Simulation summary

monoclinic Ga5Pt2Ti4 in P2/m / r²SCAN / unit cell volume (Z = 1): 173.8 Å³ / volume per atom: 15.80 Å³
Pd6Ge2Si in P-62m / PBE / unit cell volume: 135.5 Å³ / number of atoms in the cell: 9 / volume per atom: 15.06 Å³
orthorhombic Zr3Te in Amm2 / PBEsol / unit cell volume: 186.6 Å³ / number of formula units Z: 2 / volume per atom: 23.33 Å³
hexagonal CoBa3N3 in P63/m / r²SCAN / unit cell volume (14 atoms): 319.2 Å³